First-principles data

| Compound | Symmetry | System | Method | Acceptor level (0/-) above E$_v$ [eV] | Acceptor level (0/-) below E$_c$ [eV] |
|---|---|---|---|---|---|
| HgAg$_2$GeTe$_2$S$_2$ | C2 | point defect $\mathrm{N_{S}}$ | r²SCAN+rVV10 with HSE06 band edges | 0.13 | 0.73 |